Computed values

Task: estimate the r2SCAN result for NbCoNiIn (F-43m).
Answer: stiffness coefficient c11 232 GPa, stiffness coefficient c12 141 GPa and stiffness coefficient c44 103 GPa

Q: What does r2SCAN give for orthorhombic CoPdGe (cobalt palladium germanide) (Pnma)?
A: The atomic volume is 13 Å3/atom.

Q: What does r2SCAN+U give for TlMnPuCl6 (P-31c)?
A: The avg. Bader vol. (Tl) is 34.3 Å3, the avg. Bader vol. (Mn) is 11.5 Å3, the avg. Bader vol. (Pu) is 20.7 Å3 and the avg. Bader vol. (Cl) is 34.1 Å3.

Q: What does HLE17 give for trigonal SrAlSiH (11-20) (P3m1) (8.4 Å film)?
A: The surface EA is 3.7 eV.

Q: What does derived from displacements and Berry phases for the dielectric response (r2SCAN+U) give for perovskite-type CdVO3?
A: The average frequency ω_avg of the polar lattice vibrations is 115 cm-1.

Q: What does r2SCAN+rVV10 give for orthorhombic Cs2Ag2ZrS4 (cesium silver zirconium sulfide) (C222)?
A: The hole effective mass along the a axis is 0.63 m0 and the c-axis hole mass mh,c is 0.71 m0.

Task: estimate the r2SCAN with HSE06 band edges result for N on S's site in Cu2Ga2TeS3 (C2) (site 2b at 0 0.78 0.5, in the growth that favours it most).
Answer: E_f(q = 0, EF = E_VBM) 2.51 eV and E_f(q = -1, EF = E_VBM) 2.56 eV

Task: estimate the LDA result for a (110) surface slab of CaCuBi intermetallic (about 9 Å thick, with Sr for the outermost Ca).
Answer: ionization energy 2.4 eV

Q: What does r2SCAN+U give for rhombohedral MoSiP3O11 (R-3c) (remark: without LO-TO splitting)?
A: The highest phonon wavenumber at q = 0 (without LO–TO splitting) is 1309 cm-1.

Q: What does r2SCAN give for cuprite Cu2O (at 4 GPa)?
A: The frequency of the lowest Γ-point optical mode (negative values denote imaginary frequencies) is 68.87 cm-1.

Q: What does r2SCAN give for cubic Rb2PbHgF6 (rubidium lead mercury fluoride) (Fm-3m)?
A: The energy above the convex hull is 35 meV atom⁻¹, the crystal binding energy relative to isolated atoms is 3.41 eV per atom, the crystallographic density Dx is 5.67 g cm⁻³ and the ΔEf with SOC is -2.363 eV per atom.

Task: estimate the r2SCAN result for tetragonal Pd3Cu2Zn intermetallic (P4/mmm).
Answer: principal component of the electric field gradient at the copper site 0.32 ×10²¹ V/m², asymmetry parameter of the electric field gradient at Cu 0.00, magnitude of CQ(Cu) 1.71 MHz, highest Cu NQR frequency 0.853 MHz, principal component of the electric field gradient at the zinc site -0.53 ×10²¹ V/m² and asymmetry parameter of the electric field gradient at Zn 0.00

Task: estimate the r2SCAN+rVV10 result for monoclinic C11H11ClN2O (P21).
Answer: hole effective mass along [010] 4.7 m0 and hole band mass in a direction inclined at 24° to [100] 16 m0

Q: What does r2SCAN+rVV10 give for tetragonal BAsSe4 (I-4)?
A: The mean Bader charge on boron atoms is 0.85 e, the mean Bader charge on arsenic atoms is 0.57 e and the mean Bader charge on selenium atoms is -0.35 e.

Task: estimate the HSE06 + spin-orbit coupling result for tetragonal BaMg2Sn2 intermetallic (P4/nmm).
Answer: σ/τ (undoped, 300 K) 200 ×10¹⁸ per Ω m s, σ/τ (undoped, 600 K) 200 ×10¹⁸ per Ω m s and σ/τ (undoped, 900 K) 200 ×10¹⁸ per Ω m s

Task: estimate the r2SCAN result for tetragonal ordered Pd3Ga0.5Al0.5 (P4/mmm) (remark: metallic, and in good metals electrons carry most of the heat).
Answer: Pugh ratio (K/G) 3.71, longitudinal wave velocity 4.83 km/s, transverse acoustic velocity 2.15 km/s, Debye sound velocity vD 2.43 km/s, θD 296 K and amorphous limit of the lattice thermal conductivity 0.85 W/(m·K)

Task: estimate the r2SCAN result for rhombohedral YAg3F6 (yttrium silver fluoride) (R-3c).
Answer: atomic volume 16 Å3/atom

Task: estimate the LAK result for monoclinic PbO2 (lead oxide) (C2/m) (+3% uniaxial strain along [010]).
Answer: mean density of states in a window of roughly ±0.2 eV centred on EF 0.148 states/eV per atom

Q: What does r2SCAN give for monoclinic Rb17Sc3In16Hf2O40 (Pm)?
A: The shear modulus of elasticity is 46 GPa and the elastic modulus is 117 GPa.

Task: estimate the r2SCAN+U result for trigonal Ni3Pt3Rh4Ir2O18 (P3).
Answer: E_form -0.9 eV per atom

Q: What does r2SCAN+rVV10 with HSE06 band edges give for strontium titanate (100) (Pm-3m) covered by tantalum(110) (Im-3m) (remark: this method failed a lab check: a barrier's change between two metals on one substrate)?
A: The φBn is 0.175 eV and the φBp is 3.16 eV.

Q: What does r2SCAN give for monoclinic Sr2CuRuO6 (strontium copper ruthenium oxide) (C2/m)?
A: The energy separation to the next valence band of the same spin is 0.05 eV.

Q: What does r2SCAN+rVV10 give for monoclinic C14H10Cl2Fe2O4Si (C2/c)?
A: The atomic volume is 12 Å3/atom.

Q: What does r2SCAN give for cubic NaTaO3?
A: The avg. Bader vol. (Na) is 8.8 Å3, the avg. Bader vol. (Ta) is 8.8 Å3 and the avg. Bader vol. (O) is 14.6 Å3.

Q: What does r2SCAN give for a-ZrO1.45N0.36 in contact with 1L-WSe2 (remark: a learned potential made the glass; this method failed its lab check)?
A: The density of the insulating layer is 5.311 g cm⁻³ and the optical dielectric constant of the insulator is 5.245.

Q: What does r2SCAN give for rhombohedral CaCu2Ga intermetallic (R-3m)?
A: The bare conduction-electron plasma energy Ep is 6.36 eV, the minimum unscreened plasma energy over polarizations is 3.49 eV, the lowest plasmon excitation energy is 3.31 eV, the width of the transparency window above the plasmon is 0.00 eV, the localized surface plasmon resonance quality factor −ε1/ε2 at 633 nm is 1.7 and the total solar absorptance of an opaque surface is 31 %.

Task: estimate the r2SCAN+U+rVV10 result for triclinic ordered VBr1.5Cl1.5 (P1).
Answer: atomic volume 26 Å3/atom

Task: estimate the HSE06 result for tetragonal Ag2AuBi intermetallic (P4/mmm).
Answer: theoretical band gap with SOC 0.00 eV

Task: estimate the r2SCAN result for the (10-10) face of hexagonal Hf2NiAl3 intermetallic (P63/mmc).
Answer: E_vac − EF 3.9 eV

Task: estimate the r2SCAN+rVV10 result for TiRe(110) (Pm-3m)/lanthanum hafnate (110) (Fd-3m) (remark: this method failed a lab check: work of separation).
Answer: W_sep 1.30 J/m²

Task: estimate the r2SCAN result for trigonal Hf3SnCN (P-3m1).
Answer: bare conduction-electron plasma energy Ep 3.61 eV, minimum unscreened plasma energy over polarizations 2.15 eV, lowest plasmon excitation energy 18.37 eV, localized surface plasmon resonance quality factor −ε1/ε2 at 633 nm 0.11, total solar absorptance of an opaque surface 42 % and luminous transmittance of a 10 nm thick film 21 %

Task: estimate the r2SCAN result for orthorhombic CaPtSi (calcium platinum silicide) (Pnma).
Answer: theoretical energy gap 0.0 eV